| formula | symmetry | theory | result |
|---|---|---|---|
| Ti2Ru2Si | R-3m | DFT-r2SCAN | cell volume (hexagonal axes, Z = 6) 420.0 Å³ |
| CuAu-I ordered InGaAs2 | P-4m2 | MACE-MPA-0 (machine-learned potential) | cell volume 107.1 Å³; number of atoms in the cell 4; volume per atom 26.78 Å³ |
| Ba2BiNbO6 | C2/m | DFT-HSE06 | cell volume 312.7 Å³; number of formula units Z 2; volume per atom 15.64 Å³ |
| pyrite-type lead dioxide | - | MACE-MPA-0 (machine-learned potential) | cell volume 163.0 Å³; number of formula units Z 4 |
| tau-boride Hf2Co21B6 | - | DFT-r2SCAN | cell volume (Z = 4) 1166 Å³; volume per atom 10.05 Å³ |
| CsCl-type CsAu | Pm-3m | DFT-PBE | cell volume 84.10 Å³; number of atoms in the cell 2; volume per atom 42.05 Å³ |
| LaRuB2 | Cmcm | DFT-r2SCAN | cell volume 230.7 Å³; number of formula units Z 4; volume per atom 14.42 Å³ |
| mercuric bromide (HgBr2) | R-3m | r2SCAN+D3(BJ) | cell volume (hexagonal axes) 268.6 Å³; number of formula units Z 3 |